DFT results

O-site F (F_{O}) in rutile SnO₂ was studied in r2SCAN with HSE06 band edges (remark: further charges may be stable), where its donor level (0/+) below Ec equals 0.02 eV.

The N self-interstitial (Nᵢ) in Ga₃AlN₄ (No. 6) was studied in r2SCAN with HSE06 band edges (remark: further charges may be stable), where its triple donor level (2+/3+) below Ec equals 3.62 eV, its double donor level (+/2+) below Ec equals 3.51 eV, its donor level (0/+) above Ev equals 2.06 eV and its donor level (0/+) below Ec equals 1.66 eV.

Within r2SCAN with HSE06 band edges, an O vacancy (V_{O}) in Sr₄AlNbO₈ (No. 14) (site 4e at 0.05 0.71 0.87) (remark: further charges may be stable) is found to have a double donor level (+/2+) below Ec of 1.36 eV.

Within r2SCAN with HSE06 band edges, O-site S (S_{O}) in Bi₂O₃ (No. 14) (site 4e at 0.07 0.13 0.82) (remark: further charges may be stable) is found to have a transition level (3+/4+) below Ec of 3.29 eV, a triple donor level (2+/3+) above Ev of 0.81 eV, a triple donor level (2+/3+) below Ec of 2.53 eV, a transition level (0/2+) above Ev of 0.89 eV and a transition level (0/2+) below Ec of 2.45 eV.

Cu at an interstitial site (Cuᵢ) in aragonite-type PbCO₃ was studied in r2SCAN with HSE06 band edges, where its triple donor level (2+/3+) below Ec equals 4.39 eV, its double donor level (+/2+) above Ev equals 1.47 eV, its double donor level (+/2+) below Ec equals 3.16 eV, its transition level (-/+) above Ev equals 3.92 eV and its transition level (-/+) below Ec equals 0.71 eV.

Ga-site Si (Si_{Ga}) in GaN was studied in DFT-HSE06 (remark: further charges may be stable), where its donor level (0/+) below Ec equals 0.03 eV. Experiment gives GaN (P63mc) a defect level below the conduction band of 0.59 eV (for Si, deep Si-associated trap, not the shallow donor).

In-site Si (Si_{In}) in InP was studied in DFT-HSE06 (remark: further charges may be stable), where its donor level (0/+) below Ec equals 0.00 eV. When InP (F-43m) is measured, the defect level below the conduction band is 7 meV (for Si, donor).

Ti-site Nb (Nb_{Ti}) in tetragonal BaTiO₃ was studied in r2SCAN with HSE06 band edges (remark: further charges may be stable; By its imaginary polar vibration the perfect crystal would distort at 0 K, and these numbers are for the undistorted form), where its donor level (0/+) below Ec equals 0.00 eV.